First-principles data

Formula  Symmetry  Method  Result
Li$_2$VP$_2$O$_8$  Cc, No. 9  PBE+U  unit cell volume 665.1 Å³; number of formula units Z 4
GaAl3O6  Cm  SevenNet-0 (machine-learned potential)  unit-cell volume 198.1 Å³; number of atoms in the cell 20; volume per atom 9.906 Å³